First-principles data

At the r²SCAN level, trigonal Zr2PuLi6N6 in P-31m, No. 162 shows a unit cell volume of 158.7 Å³ and a number of atoms in the cell of 15.